First-principles data

PbTiO3 (space group R3m); DFT (LDA); unit cell volume (hexagonal axes): 179.3 Å³; number of atoms in the cell: 15; volume per atom: 11.96 Å³
CuSn8Sb (space group C222); DFT (PBE); unit cell volume (20 atoms): 559.5 Å³
NaZn4Sb3 (space group P63/mmc); DFT (PBEsol); unit cell volume (16 atoms): 386.4 Å³; volume per atom: 24.15 Å³
BaPbI4 (space group C2/m); r2SCAN+rVV10; unit cell volume: 561.6 Å³; number of formula units Z: 2
TaPtSe3Te (space group P3m1); rVV10; unit cell volume: 145.6 Å³; number of formula units Z: 1
B4PAsSb2 (space group P3m1); PET-MAD-S 1.6 (machine-learned potential); unit cell volume: 122.9 Å³; number of atoms in the cell: 8
Fr2TlZrOF5 (space group I4mm); DFT (r2SCAN); unit cell volume: 437.2 Å³; number of formula units Z: 2
MoPt2Se3Te3 (space group P3m1); SCAN+rVV10; unit cell volume: 212.5 Å³; number of atoms in the cell: 9
TiNb2Ru4Al (space group R-3m); DFT (r2SCAN); unit cell volume (hexagonal axes): 355.6 Å³; number of formula units Z: 3; volume per atom: 14.82 Å³
In2AlP3 (space group I-4m2); PET-OMAD-S (machine-learned potential); unit cell volume: 283.4 Å³; number of formula units Z: 2; volume per atom: 23.61 Å³
Al3In3Ga2P2As6 (space group Pm); DFT (PBE); unit cell volume: 405.7 Å³; number of atoms in the cell: 16; volume per atom: 25.36 Å³
C18H10S2 (space group P21/c); r2SCAN+rVV10; unit cell volume (60 atoms): 613.8 Å³; volume per atom: 10.23 Å³